Simulation summary

Task: estimate the DFT-HSE06 result for ordered PdIn0.5Ga0.5 in Fm-3m.
Answer: theoretical band gap Eg 0.00 eV

Q: What does r2SCAN with spin–orbit coupling give for holes in the valence band of yttrium disulfide in C2/m?
A: The Seebeck coefficient (1e+18 cm⁻³ doping, 600 K) is 717 μV K⁻¹, the Seebeck coefficient (1e+19 cm⁻³ doping, 600 K) is 519 μV K⁻¹, the Seebeck coefficient (1e+20 cm⁻³ doping, 600 K) is 323 μV K⁻¹ and the Seebeck coefficient (1e+21 cm⁻³ doping, 600 K) is 148 μV K⁻¹.

Q: What does DFT-HSE06 give for potassium mercury gold chloride (K2HgAuCl6) in C2/m?
A: The theoretical lowest direct bandgap is 1.56 eV and the bandgap calculated with spin–orbit coupling (SOC) is 1.51 eV.

Task: estimate the DFT-r2SCAN result for the HfGe/SiGe(110) interface.
Answer: interfacial energy per unit area (γ_int) 1.19 J/m2

Q: What does r2SCAN+U give for Li4MnSi2O7 in Cc?
A: The shortest Si–O bond length is 1.61 Å, the shortest Li–O bond length is 1.89 Å and the shortest Mn–O bond length is 2.03 Å.

Q: What does DFT-r2SCAN give for zinc oxide (Zn3O) in P222_1?
A: The ρ is 6.75 g/cm^3, the formation energy with respect to competing phases is 38 meV/atom, the E_coh is 2.59 eV per atom and the density of states at the Fermi level is 0.10 per eV per atom.

Q: What does DFT-r2SCAN give for double perovskite NaLa2TaO6?
A: The atomization energy per atom with SOC is 6.68 eV per atom.

Task: estimate the DFT-PBEsol result for Pt substituting for Ru in SrRu2O6 in P-31m (1 in 6).
Answer: theoretical ε(lowest unoccupied) − ε(highest occupied) 0.000 eV

Task: estimate the PBEsol+DMFT result for Cd2CuP2O8(001) surface in P-1 (slab thickness = 19.5 Å).
Answer: maximum long-time d-shell magnetic moment in the paramagnetic phase 0.860 μB and largest unscreened (instantaneous) d-shell local moment 0.938 μB

Q: What does DFT-r2SCAN give for a dilute Zr impurity in titanium trialuminide in I4/mmm (remark: it replaces Ti)?
A: The heat of solution ΔH_sol at the solubility limit is 0.19 eV and the volume change ΔV is 7.2 Å³ per solute atom.

Task: estimate the DFT-r2SCAN result for holmium nickel carbide (HoNiC2) in Amm2.
Answer: ratio of the second-largest to the largest principal plasma energy 0.54, solar absorptance of a flat surface 57 %, visible light transmission (VLT) at 200 nm film thickness 0.00 %, Q_LSP (−ε′/ε″) at 555 nm 0.00, power reflection coefficient at 555 nm 40 % and reflectance difference between polarizations at 555 nm 26 points

Q: What does DFT-r2SCAN give for manganese vanadium oxide (MnV2O4) in Fd-3m (remark: the magnetic order is undecided)?
A: The magnetisation μ0M is 0.46 T.
When it is measured, the saturation moment per atom is 0.3 μB (spinel).

Q: What does DFT-r2SCAN give for intermetallic Co2CrGa in Fm-3m (remark: metallic, and in good metals electrons carry most of the heat)?
A: The κe at 300 K (Wiedemann–Franz, PBEsol) is 15 W/(m K), the Pugh's ductility index (B/G) is 2.31, the longitudinal acoustic velocity is 6.27 km s⁻¹, the shear sound velocity is 3.28 km s⁻¹, the Debye-averaged speed of sound is 3.67 km s⁻¹, the characteristic Debye temperature Θ is 486 K and the minimum lattice thermal conductivity is 1.4 W/(m K).

Q: What does r2SCAN+rVV10 give for TlSbP2S6 in P2_1?
A: The Tl 6s orbital occupancy per atom is 2.0, the occupied Tl 6s band center relative to the valence band maximum is -3.57 eV, the Tl 6p orbital occupancy per atom is 0.9, the Sb 5s orbital occupancy per atom is 1.9, the occupied Sb 5s band center relative to the valence band maximum is -8.00 eV and the Sb 5p orbital occupancy per atom is 2.3.

Q: What does DFT-r2SCAN give for an AlZr/amorphous Al2O3 gate stack (remark: a learned potential made the glass)?
A: The Φm of the separated electrode is 3.706 eV and the unrelaxed work of separation is 2.004 J/m2.

Task: estimate the DFT-r2SCAN result for the (21-30) surface of yttrium nickel phosphide (Y6Ni20P13) in P-6 (outermost layer Y, subsurface Ni, Y and P).
Answer: vacuum work function 3.20 eV

Q: What does DFT-r2SCAN give for BaV(BF4)F6 in Pnma?
A: The density of states effective mass for electrons is 23 m₀, the Nc at 300 K is 2.7e+21 cm⁻³, the E_CB2 − E_CB1 is 0.00 eV, the hole DOS effective mass is 21 m₀, the valence-band effective DOS at 300 K is 2.5e+21 cm⁻³ and the ΔE(VB1–VB2) is 0.00 eV.

Task: estimate the r2SCAN+U result for miguelromeroite (Mn5(HAsO4)2(AsO4)2·4H2O).
Answer: formation energy per atom -1.54 eV per atom

Task: estimate the r2SCAN+rVV10 result for SrSiO3(11-1) with a Ti3Al(10-10) overlayer (remark: this method failed a lab check: work of separation).
Answer: ideal work of separation 1.29 J/m2

Q: What does r2SCAN+D3(BJ) give for fluorine on the oxygen site (F_O) (site 8 of 8) in hafnium niobium titanium oxide (HfNbTi2O8) in Pmm2 (1/16 substitution)?
A: The density of electronic states g(E) within roughly 0.4 eV on either side of the Fermi level is 0.292 states/eV per atom.

Q: What does r2SCAN+rVV10 give for Sb44Te56 glass (at.%) (remark: a learned potential made the glass)?
A: The average Sb Born effective charge Z* is 2.91 e and the average Te Born effective charge Z* is -2.29 e.

Task: estimate the r2SCAN+rVV10, Reuss's bound, as under hydrostatic pressure result for FeAl in Pm-3m.
Answer: K0 105 GPa
In the lab, it shows a bulk modulus of 138 GPa (298 K, isothermal).

Q: What does MS1 give for zirconium nickel silicide (ZrNi2Si2) in I4/mmm (uniaxial strain ∥ [001]: +0.75%)?
A: The density of electronic states g(E) within roughly 0.2 eV on either side of the Fermi level is 0.554 states/eV per atom, the E_strain is 0.508 meV/atom and the uniaxial stress (+ tensile, − compressive) is 1.224 GPa.

Task: estimate the DFT-PBEsol result for potassium lithium bismuth arsenide (K2Li4BiAs) in Pmm2.
Answer: K0 18 GPa

Task: estimate the DFT-PBEsol result for strontium osmium bismuth oxide (Sr2OsBiO6) in R-3 (using the Ba2OsBiO6 cell parameters).
Answer: single-crystal elastic constant C44 40.94 GPa, maximum atom-resolved spin moment 1.991 μB, VRH Poisson's ratio 0.320, longitudinal sound velocity vl (polycrystalline) 4.640 km s⁻¹, polycrystalline shear wave velocity 2.385 km s⁻¹ and Debye characteristic temperature from elastic data 321.2 K

Task: estimate the DFT-r2SCAN result for ZrMo in Imma.
Answer: λ at the reflectance dip 400 nm and reflectivity at the dip wavelength 55 %

Task: estimate the r2SCAN+U+rVV10 result for Tl2MoCl6 in I4/mmm.
Answer: avg. spin mag. moment per Mo (own + induced) 2 μB

Q: What does r2SCAN+rVV10 give for C5H3Br2Cl2HgN in P21/c?
A: The theoretical lowest direct bandgap is 3.26 eV and the bandgap calculated with spin–orbit coupling (SOC) is 3.23 eV.

Q: What does DFT-r2SCAN give for intermetallic Ta2NbRh in P4/mmm?
A: The Bader partial charge averaged over Ta sites is 0.58 e, the Bader partial charge averaged over Nb sites is 0.16 e and the Bader partial charge averaged over Rh sites is -1.31 e.

Task: estimate the DFT-r2SCAN result for lanthanum nickel zinc oxide (La2NiZnO6) in R-3.
Answer: average electron effective mass 1.29 m₀

Q: What does DFT-r2SCAN give for indium tin oxide (In4Sn3O12) in P-1?
A: The energy above the ground-state hull is 39 meV/atom, the E_coh is 4.63 eV per atom, the ρ is 7.23 g/cm^3 and the E_form (SOC) is -1.815 eV per atom.
Measurements on In4Sn3O12 (rhombohedral, R-3) find a density of 7.303 g/cm³ (calculated X-ray density, X-ray diffraction).

Q: What does DFT-r2SCAN give for lithium barium strontium arsenide (Li4Ba2SrAs4) in Immm?
A: The second-order elastic constant C44 is 25.4 GPa, the second-order elastic constant C55 is 37.4 GPa and the second-order elastic constant C66 is 36.0 GPa.